Calculated properties

When cubic Mn₇Co₁₆OsSi₈ in #225 is calculated with r2SCAN, the unit cell volume (128 atoms) is 1416 Å³ and the volume per atom is 11.06 Å³.
When orthorhombic Cs₂Ni₄Se₃S in #38 is calculated with SevenNet-l3i5 (machine-learned potential) (remark: doubtful: it relaxed to a cell whose proportions differ from the given one's by over 8%), the unit cell volume is 469.3 Å³ and the number of formula units Z is 2.
We ran r2SCAN on θ-CuAl2 in I4/mcm and found that its unit cell volume (12 atoms) is 172.8 Å³.
We ran PBE on orthorhombic ScB₂C₄ in #26 and found that its unit cell volume (Z = 2) is 130.3 Å³ and its volume per atom is 9.310 Å³.
We ran r2SCAN+U on tetragonal Mn₂TiO₆ in #136 and found that its unit cell volume (18 atoms) is 173.9 Å³.
We ran PET-OMAD-S (machine-learned potential) on orthorhombic Ga₄Sb₃Bi in #38 and found that its unit cell volume is 468.1 Å³, its number of formula units Z is 2 and its volume per atom is 29.25 Å³.
We ran r2SCAN on triclinic YScZrO₅ in #2 and found that its unit cell volume is 405.4 Å³ and its number of atoms in the cell is 32.
We ran CHGNet 0.3.0 (machine-learned potential) on RuB in P-6m2 and found that its unit cell volume is 20.62 Å³ and its number of formula units Z is 1.
We ran r2SCAN+rVV10 on tetragonal BaSr₂GeO in #123 and found that its unit cell volume is 135.9 Å³ and its number of atoms in the cell is 5.
When rhombohedral BaZrP₂ in #166 is calculated with PBEsol, the unit cell volume (hexagonal axes, 12 atoms) is 286.1 Å³ and the volume per atom is 23.84 Å³.
We ran PBEsol on trigonal SrRu₂O₆ in #162 and found that its unit cell volume (9 atoms) is 121.2 Å³.
We ran MACE-MPA-0 (machine-learned potential) on rhombohedral ScBiSbInO₆ in #146 and found that its unit cell volume (hexagonal axes, 30 atoms) is 456.3 Å³.
We ran LDA on HfSn3O8 in P2/m and found that its unit cell volume (Z = 1) is 144.9 Å³.
When triclinic CuWO4 in P-1 is calculated with vdW-DF3-opt2, the unit cell volume (12 atoms) is 134.5 Å³.
We ran r2SCAN+U on monoclinic FeVO₃ in #9 and found that its unit cell volume is 203.4 Å³ and its number of atoms in the cell is 20.
When MnRh2WO8 in P2/m is calculated with PBEsol (remark: doubtful: it relaxed to a cell whose proportions differ from the given one's by over 8%), the unit cell volume (12 atoms) is 123.6 Å³.
We ran PBEsol on tetragonal AgZn₄ in #139 and found that its unit cell volume is 145.3 Å³, its number of atoms in the cell is 10 and its volume per atom is 14.53 Å³.
When tetragonal Na₂Li₂SSe in #99 is calculated with HSE06, the unit cell volume (6 atoms) is 111.8 Å³.
We ran PBEsol on hexagonal LiYGe in #189 and found that its unit cell volume is 178.0 Å³ and its number of atoms in the cell is 9.
When MgCd2Zn2S5 in Imm2 is calculated with r2SCAN, the unit cell volume (20 atoms) is 447.9 Å³.
We ran r2SCAN on monoclinic TbHoO₂(OH)₂ in #6 and found that its unit cell volume (Z = 1) is 87.84 Å³.
We ran PBEsol on tetragonal MnFePt₆ in #123 and found that its unit cell volume (Z = 1) is 115.5 Å³.
We ran r2SCAN on tetragonal Th₄Pd₁₅Zn in #123 and found that its unit cell volume (20 atoms) is 353.2 Å³ and its volume per atom is 17.66 Å³.
When trigonal In₈Se₇S in #156 is calculated with PBE+D3(BJ), the unit cell volume is 463.1 Å³ and the number of formula units Z is 1.